Simulation summary

compound; symmetry; functional; result
TiCl₄; #14; r2SCAN+rVV10; "mean Bader atomic volume of titanium 9.6 Å3; mean Bader atomic volume of chlorine 33.4 Å3"
Ni₅LaAs₂; #71; r²SCAN; "mean Bader atomic volume of lanthanum 19.9 Å3; mean Bader atomic volume of nickel 12.7 Å3; mean Bader atomic volume of arsenic 16.8 Å3"
Au₂PtCa₈; #12; r²SCAN; "mean Bader atomic volume of calcium 21.9 Å3; mean Bader atomic volume of platinum 67.8 Å3; mean Bader atomic volume of gold 67.1 Å3"
VHfO₄; #13; r2SCAN+U; "mean Bader atomic volume of hafnium 9.6 Å3; mean Bader atomic volume of vanadium 7.1 Å3; mean Bader atomic volume of oxygen 11.2 Å3"